- Ba(OH)2 [P21/c]: r2SCAN shifted to the HSE06 gap onset of direct absorption at 1 per μm 6.46 eV, calculated onset above band gap 0.12 eV, onset of direct absorption at 10 per μm 7.28 eV, direct absorption at 589 nm 0.00 per μm, efficiency of an ideal solar cell 0.5 μm thick by direct absorption 0.0 %
- C5H8N4O2 [Pca21]: r2SCAN+rVV10 shifted to the HSE06 gap onset of direct absorption at 1 per μm 6.40 eV, calculated onset above band gap 0.00 eV, onset of direct absorption at 10 per μm 6.42 eV, direct absorption at 589 nm 0.00 per μm, efficiency of an ideal solar cell 0.5 μm thick by direct absorption 0.0 %
- C4H6O2N2 [Pc]: r2SCAN+rVV10 shifted to the HSE06 gap onset of direct absorption at 1 per μm 6.81 eV, calculated onset above band gap 0.33 eV, onset of direct absorption at 10 per μm 6.89 eV, direct absorption at 589 nm 0.00 per μm, efficiency of an ideal solar cell 0.5 μm thick by direct absorption 0.0 %
- spinel ZnMn₂O₄: r2SCAN+U shifted to the HSE06 gap onset of direct absorption at 1 per μm 3.02 eV, calculated onset above band gap 0.09 eV, onset of direct absorption at 10 per μm 3.54 eV, direct absorption at 589 nm 0.00 per μm, efficiency of an ideal solar cell 0.5 μm thick by direct absorption 4.1 %
- KPbNpCl₆ [P-31c]: r2SCAN+rVV10 shifted to the HSE06 gap onset of direct absorption at 1 per μm 4.71 eV, calculated onset above band gap 0.92 eV, onset of direct absorption at 10 per μm 5.18 eV, direct absorption at 589 nm 0.00 per μm, efficiency of an ideal solar cell 0.5 μm thick by direct absorption 0.0 %
- LiMgWF₆ [P-31c]: r2SCAN+U shifted to the HSE06 gap onset of direct absorption at 1 per μm 4.92 eV, calculated onset above band gap 1.03 eV, onset of direct absorption at 10 per μm 8.11 eV, direct absorption at 589 nm 0.00 per μm, efficiency of an ideal solar cell 0.5 μm thick by direct absorption 0.0 %
- K₂YbMoO₄(PO₄) [Ibca]: r2SCAN shifted to the HSE06 gap onset of direct absorption at 1 per μm 4.80 eV, calculated onset above band gap 0.02 eV, onset of direct absorption at 10 per μm 8.63 eV, direct absorption at 589 nm 0.00 per μm, efficiency of an ideal solar cell 0.5 μm thick by direct absorption 0.0 %
- Rb3CaMn2Cl9 [P-3m1]: r2SCAN+U+rVV10 shifted to the HSE06 gap onset of direct absorption at 1 per μm 5.81 eV, calculated onset above band gap 0.04 eV, onset of direct absorption at 10 per μm 6.17 eV, direct absorption at 589 nm 0.00 per μm, efficiency of an ideal solar cell 0.5 μm thick by direct absorption 0.0 %
- C36H28CuN2O2 [P-1]: r2SCAN+rVV10 shifted to the HSE06 gap onset of direct absorption at 1 per μm 3.16 eV, calculated onset above band gap 0.36 eV, onset of direct absorption at 10 per μm 3.32 eV, direct absorption at 589 nm 0.00 per μm, efficiency of an ideal solar cell 0.5 μm thick by direct absorption 3.0 %
- K₃GdF₆ [P2₁/c]: r2SCAN shifted to the HSE06 gap onset of direct absorption at 1 per μm 8.57 eV, calculated onset above band gap 0.22 eV, onset of direct absorption at 10 per μm 9.34 eV, direct absorption at 589 nm 0.00 per μm, efficiency of an ideal solar cell 0.5 μm thick by direct absorption 0.0 %
- Rb3H2(BH4) [Cmc21]: r2SCAN shifted to the HSE06 gap onset of direct absorption at 1 per μm 4.61 eV, calculated onset above band gap 0.09 eV, onset of direct absorption at 10 per μm 4.74 eV, direct absorption at 589 nm 0.00 per μm, efficiency of an ideal solar cell 0.5 μm thick by direct absorption 0.0 %
- C₁₈H₁₂CrF₆ [P-1]: r2SCAN+rVV10 shifted to the HSE06 gap onset of direct absorption at 1 per μm 2.81 eV, calculated onset above band gap 0.11 eV, onset of direct absorption at 10 per μm 4.33 eV, direct absorption at 589 nm 0.00 per μm, efficiency of an ideal solar cell 0.5 μm thick by direct absorption 5.4 %
- NaTl₂AlBr₆ [P-3m1]: r2SCAN+rVV10 shifted to the HSE06 gap onset of direct absorption at 1 per μm 4.83 eV, calculated onset above band gap 0.48 eV, onset of direct absorption at 10 per μm 5.09 eV, direct absorption at 589 nm 0.00 per μm, efficiency of an ideal solar cell 0.5 μm thick by direct absorption 0.0 %
- NaSeO₂Br [P2₁/m]: r2SCAN shifted to the HSE06 gap onset of direct absorption at 1 per μm 3.10 eV, calculated onset above band gap 0.45 eV, onset of direct absorption at 10 per μm 3.26 eV, direct absorption at 589 nm 0.00 per μm, efficiency of an ideal solar cell 0.5 μm thick by direct absorption 2.9 %
- KCdB₃O₆ [C2/c]: r2SCAN shifted to the HSE06 gap onset of direct absorption at 1 per μm 6.09 eV, calculated onset above band gap 0.52 eV, onset of direct absorption at 10 per μm 6.90 eV, direct absorption at 589 nm 0.00 per μm, efficiency of an ideal solar cell 0.5 μm thick by direct absorption 0.0 %
- BaSrCa₂S₄ [Imma]: r2SCAN+rVV10 shifted to the HSE06 gap onset of direct absorption at 1 per μm 3.69 eV, calculated onset above band gap 0.57 eV, onset of direct absorption at 10 per μm 3.90 eV, direct absorption at 589 nm 0.00 per μm, efficiency of an ideal solar cell 0.5 μm thick by direct absorption 1.0 %